Simulation summary

formula  symmetry  theory  remark  result
Sr2CuGa  R3m  rev-vdW-DF2  -  volume of the conventional unit cell (hexagonal axes) 389.2 Å³; number of atoms in the cell 12
Sn2TeSe6  P-31m  HSE06+D3(BJ)  -  volume of the conventional unit cell (Z = 1) 226.0 Å³
PbFCl-type GdOCl  -  SevenNet-0 (machine-learned potential)  -  volume of the conventional unit cell (6 atoms) 107.7 Å³
MoRuHg  I4mm  HSE  -  volume of the conventional unit cell (Z = 2) 99.13 Å³
InGaP2  P3m1  PET-MAD-S 1.6 (machine-learned potential)  -  volume of the conventional unit cell (4 atoms) 91.82 Å³
ZnCd3O4  P-43m  MACE-MPA-0 (machine-learned potential)  -  volume of the conventional unit cell 125.6 Å³; number of formula units Z 1; volume per atom 15.70 Å³
Sr2CaHf2O7  I4mm  MACE-MPA-0+D3(BJ) (machine-learned potential)  -  volume of the conventional unit cell (Z = 2) 345.3 Å³
Ga5N2P2Sb  R3m  r²SCAN  -  volume of the conventional unit cell (hexagonal axes) 540.9 Å³; number of atoms in the cell 30
Pu(PO4)F  Pnma  r²SCAN  -  volume of the conventional unit cell 377.7 Å³; number of formula units Z 4
CaCoNiAs2  I-4m2  GGA-PBEsol  -  volume of the conventional unit cell 159.3 Å³; number of atoms in the cell 10
Y5CuAu4  P4/mmm  r²SCAN  -  volume of the conventional unit cell (Z = 1) 226.2 Å³; volume per atom 22.62 Å³
SrTiO3  P4mm  rigid-ion Morse (force field)  doubtful  volume of the conventional unit cell 60.36 Å³; number of formula units Z 1